Calculated properties

compound & symmetry & theory & remark & result \\
\hline
triclinic In2YAlN4 & P1, triclinic & GGA-PBEsol & doubtful: it relaxed to a cell whose proportions differ from the given one's by over 8% & unit cell volume (16 atoms) 233.2 Å³ \\
tetragonal BaAlAu2Ga & I-4m2, tetragonal & DFT-LDA & - & unit cell volume 217.3 Å³; number of atoms in the cell 10 \\
tetragonal TiMoN & P4/nmm, tetragonal & PET-MAD-S 1.6 (machine-learned potential) & - & unit cell volume 70.44 Å³; number of atoms in the cell 6; volume per atom 11.74 Å³ \\
SrAu2O4 & I41/a & r²SCAN0 & - & volume of the conventional unit cell (Z = 4) 385.8 Å³; volume per atom 13.78 Å³ \\
K2PbI4 & C2/m & HSE & - & unit-cell volume (14 atoms) 634.1 Å³; volume per atom 45.29 Å³ \\
orthorhombic Co2TiAg & Pmm2, orthorhombic & GGA-PBEsol & - & unit cell volume (4 atoms) 52.50 Å³; volume per atom 13.13 Å³ \\
CuAu-ordered Ga2AsP & P-4m2 & GGA-PBEsol & - & unit cell volume 85.43 Å³; number of formula units Z 1; volume per atom 21.36 Å³ \\
hexagonal Mg6Se5S & P-62m, hexagonal & PET-OMAD-S (machine-learned potential) & - & cell volume V 238.1 Å³; number of atoms in the cell 12; volume per atom 19.85 Å³ \\